DFT results

Y3Ir2In3 [P-62m] by DFT (r2SCAN) => superconducting gap 0.28 meV, gap spread 79 %, London penetration depth 65 nm, coherence length 220 nm, Sommerfeld coefficient with phonon enhancement 18 mJ/(K² mol of formula units), states of both spins at Fermi level 0.58 per eV per atom
GaPdLa [No. 62] by DFT (r2SCAN) => superconducting gap 0.18 meV, gap spread 35 %, London penetration depth 92 nm, coherence length 260 nm, Sommerfeld coefficient with phonon enhancement 5.5 mJ/(K² mol of formula units), states of both spins at Fermi level 0.49 per eV per atom
ScGe2 [Cmcm] by DFT (r2SCAN) => superconducting gap 0.18 meV, gap spread 43 %, London penetration depth 43 nm, coherence length 580 nm, Sommerfeld coefficient with phonon enhancement 3.9 mJ/(K² mol of formula units), states of both spins at Fermi level 0.37 per eV per atom
PdNi3Y2Ge4 [No. 115] by DFT (r2SCAN) => superconducting gap 0.074 meV, London penetration depth 49 nm, coherence length 1000 nm, Sommerfeld coefficient with phonon enhancement 18 mJ/(K² mol of formula units), states of both spins at Fermi level 0.53 per eV per atom, plasma energy 4.8 eV
Zr2CSb [No. 194] by PBEsol + SOC => superconducting gap 0.19 meV, gap spread 53 %, London penetration depth 49 nm, coherence length 420 nm, Sommerfeld coefficient with phonon enhancement 7.2 mJ/(K² mol of formula units), states of both spins at Fermi level 0.51 per eV per atom
Sc6S5 [No. 12] by DFT (r2SCAN) => superconducting gap 0.022 meV, London penetration depth 94 nm, coherence length 2000 nm, Sommerfeld coefficient with phonon enhancement 17 mJ/(K² mol of formula units), states of both spins at Fermi level 0.47 per eV per atom, plasma energy 2.4 eV
Re3N [P-6m2] by DFT (r2SCAN) => superconducting gap 0.25 meV, gap spread 51 %, London penetration depth 39 nm, coherence length 370 nm, Sommerfeld coefficient with phonon enhancement 5.8 mJ/(K² mol of formula units), states of both spins at Fermi level 0.41 per eV per atom
In2Mg6N [No. 225] by DFT (r2SCAN) => superconducting gap 0.050 meV, London penetration depth 44 nm, coherence length 2200 nm, Sommerfeld coefficient with phonon enhancement 11 mJ/(K² mol of formula units), states of both spins at Fermi level 0.38 per eV per atom, plasma energy 5.4 eV
Al5Ba3 [No. 194] by DFT (r2SCAN) => superconducting gap 0.96 meV, gap spread 91 %, London penetration depth 110 nm, coherence length 40 nm, Sommerfeld coefficient with phonon enhancement 19 mJ/(K² mol of formula units), states of both spins at Fermi level 0.52 per eV per atom
CaRu2SiP [I4mm] by DFT (r2SCAN) => superconducting gap 0.057 meV, London penetration depth 58 nm, coherence length 1100 nm, Sommerfeld coefficient with phonon enhancement 9.3 mJ/(K² mol of formula units), states of both spins at Fermi level 0.56 per eV per atom, plasma energy 4.0 eV
ThRu [Cmcm] by PBEsol + SOC => superconducting gap 0.017 meV, London penetration depth 63 nm, coherence length 3800 nm, Sommerfeld coefficient with phonon enhancement 4.2 mJ/(K² mol of formula units), states of both spins at Fermi level 0.64 per eV per atom, plasma energy 3.7 eV
InPt2Y [No. 194] by PBEsol + SOC => superconducting gap 0.049 meV, London penetration depth 54 nm, coherence length 1400 nm, Sommerfeld coefficient with phonon enhancement 8.6 mJ/(K² mol of formula units), states of both spins at Fermi level 0.64 per eV per atom, plasma energy 4.4 eV
Mg23La6P [No. 225] by DFT (r2SCAN) => superconducting gap 0.12 meV, London penetration depth 110 nm, coherence length 260 nm, Sommerfeld coefficient with phonon enhancement 99 mJ/(K² mol of formula units), states of both spins at Fermi level 0.94 per eV per atom, plasma energy 2.2 eV